Pnma MoO3(100) on Pnma GeSe(001)
functional: r2SCAN+rVV10 with HSE06 band edges
hole barrier from the film into the substrate: -2.67 eV
electron barrier from the substrate into the film: -0.79 eV

LaAu11Sn intermetallic (space group #12)
functional: r²SCAN
calculated band gap with SOC: 0.00 eV

cesium praseodymium tantalum oxide CsPrTa2O7 (space group #123), (001) face
functional: r²SCAN
remark: may be polar
surface energy: 1.37 J/m^2

MgScNi intermetallic (space group #123), neutral Ni monovacancy (VNi), vs. pure elements, 24 atoms/cell
functional: r2SCAN-L
remark: doubtful: it includes the strain energy of another functional's geometry
defect formation enthalpy ΔH_f: 1.20 eV

ordered PdSe1.75S0.25 (space group #156)
functional: r2SCAN+D3(BJ)
electronic DOS in a window of about ±0.4 eV centered on the Fermi energy: 0.365 states/eV per atom
highest Gamma-point phonon wavenumber of the calculated cell: 285.2 1/cm
energy of mixing ΔE_mix (reference states: PdSe2 and PdS2, both in space group P-3m1): 2.056 meV per atom

lithium copper oxide LiCuO2 (space group #141)
functional: HSE
largest atomic magnetic moment: 1.01 μ_B
net magnetization: 0.00 T

LaHf2Zn9 intermetallic (space group #166)
functional: r²SCAN
zz component of the La electric-field-gradient tensor in its principal axis system: -2.66 ×10²¹ V/m²
electric field gradient asymmetry η at the lanthanum nucleus: 0.00
unsigned quadrupole coupling constant (QCC) of La: 13.2 MHz
highest La NQR frequency: 2.83 MHz
zz component of the Hf electric-field-gradient tensor in its principal axis system: 6.35 ×10²¹ V/m²
electric field gradient asymmetry η at the hafnium nucleus: 0.00

Fe substituting for Al or Ga at the AlAs/GaAs(001) interface, impurity sheet density 1.56×10¹⁴ cm⁻²
functional: HSE
substitutional impurity energy on the gallium site in the bulk region of GaAs, referenced to the principal interface site: 0.00 eV
energy to move the impurity from the main interface site to the Ga site in the fourth atomic layer of GaAs: 0.01 eV
E_rel (Ga site, GaAs atomic layer 2, main interface site = 0): 0.00 eV
substitutional impurity energy on the aluminum site in the bulk region of AlAs, referenced to the principal interface site: 0.01 eV

a-In2O3-SnO2-GeO2-ZnO (27.9 mol% GeO2, 21.2 mol% In2O3 and 18.2 mol% ZnO, balance SnO2)
functional: r2SCAN with HSE06's shift
remark: a learned potential made the glass
calculated Tauc bandgap E_g: 2.344 eV
index of refraction at 633 nm: 2.019

Cu2Au4Al intermetallic (space group #139)
functional: r²SCAN
E_f: -0.15 eV atom⁻¹

hafnium zirconium nitride Hf6Zr3N (space group #36), (010) face
functional: r²SCAN
WF: 3.70 eV

calcium magnesium oxide Ca2MgO3 (space group #164), O monovacancy (VO), Wyckoff position 2d (1/3, 2/3, 0.85)
functional: r2SCAN with HSE06 band edges
remark: further charges may be stable
trap level E_t − E_v (+1/+2): 2.52 eV
trap depth E_c − E_t (+1/+2): 3.21 eV
trap level E_t − E_v (0/+1): 3.96 eV
trap depth E_c − E_t (0/+1): 1.78 eV

CrF4 (space group C2/c)
functional: r2SCAN+U+rVV10
second-order elastic constant C44: 11.3 GPa
second-order elastic constant C55: 24.5 GPa
second-order elastic constant C66: 16.3 GPa
second-order elastic constant C15: -1.9 GPa
second-order elastic constant C25: 4.4 GPa
second-order elastic constant C35: -20.1 GPa

Ba2Ag5Ga3 intermetallic (space group #115)
functional: r²SCAN
second-order elastic constant C11: 81.1 GPa
second-order elastic constant C12: 28.1 GPa
second-order elastic constant C13: 49.9 GPa
second-order elastic constant C33: 76.6 GPa
second-order elastic constant C44: 20.5 GPa
second-order elastic constant C66: 16.8 GPa

ordered Mg0.25Zn0.75Se0.75Te0.25 (space group #156)
functional: WC
calculated minimum direct energy gap: 0.537 eV

barium calcium bismuth sulfide Ba2Ca2Bi2S (space group #139)
functional: r2SCAN+rVV10
number of 5p electrons per barium atom in filled states: 6.0
DOS-weighted average of E − E_VBM over occupied Ba 5p states: -13.77 eV
number of 6s electrons per bismuth atom in filled states: 1.8
DOS-weighted average of E − E_VBM over occupied Bi 6s states: -9.61 eV
number of 6p electrons per bismuth atom in filled states: 4.9
DOS-weighted average of E − E_VBM over occupied Bi 6p states: -1.08 eV

yttrium palladium antimonide Y4Pd15Sb (space group #123)
functional: r²SCAN
unscreened Drude plasma frequency ħω_p: 3.37 eV
minimum unscreened plasma energy over polarizations: 2.88 eV
energy of the lowest plasmon mode: 9.52 eV
fraction of incident sunlight absorbed by an opaque specimen: 48 %
visible light transmittance of a 10 nm film: 22 %
width of the photon-energy range with hyperbolic dispersion: 0.00 eV

Co9Cu5 intermetallic (space group #38)
functional: GGA-PBEsol
maximum first-shell bond length around copper: 2.528 Å

manganese zirconium vanadium oxide MnZrV2O6 (space group #1)
functional: r2SCAN+U
volume: 11.1 A^3/atom

Mg3B7O13F (space group R3c)
functional: r²SCAN
highest linear electro-optical (Pockels) coefficient: 1.19 pm/V
largest EO figure of merit n³r: 4.74 pm/V
highest n³r normalized by the relative permittivity in the field direction: 0.86 pm/V

LaPd5 (space group P6/mmm), (10-13) surface
functional: r²SCAN
surface energy: 1.58 J/m^2

MgLa2 intermetallic (space group #15)
functional: MS2
electronic DOS in a window of about ±0.2 eV centered on the Fermi energy: 1.151 states/eV per atom

EuPd2Cu3 intermetallic (space group #191)
functional: r²SCAN
Bader partial charge averaged over Eu sites: 1.40 e
Bader partial charge averaged over Pd sites: -0.58 e
Bader partial charge averaged over Cu sites: -0.08 e

La2Co3Ni intermetallic (space group #166)
functional: r2SCAN with spin–orbit coupling
orbital moment of Co for c-axis magnetisation: 0.064 μ_B
orbital moment of La for a-axis magnetisation: -0.005 μ_B
orbital moment of Co for a-axis magnetisation: 0.063 μ_B